Simulation summary

r2SCAN run on tetragonal VNiPt2 (No. 139) finished: DOS at EF = 0.79 per eV per atom
r2SCAN run on tetragonal CaTcIrSi2 (No. 119) finished: N_3d(EF) of Ca in states/(eV·Ca atom) = 0.15, N_4d(EF) of Tc in states/(eV·Tc atom) = 0.67, N_5d(EF) of Ir in states/(eV·Ir atom) = 0.26, N_3p(EF) of Si in states/(eV·Si atom) = 0.14
r2SCAN+rVV10 with HSE06 band edges run on CuInSe2(110) [I-42d] covered by RbTbSe2(0001) [R-3m] (remark: 4f levels left out) finished: barrier height for holes going from RbTbSe2 to CuInSe2 = 1.04 eV, barrier height for electrons going from CuInSe2 to RbTbSe2 = 2.84 eV
r2SCAN run on LaCuGa3 (I4mm) finished: average self-force constant of La = 101 N/m, average self-force constant of Cu = 107 N/m, average self-force constant of Ga = 94 N/m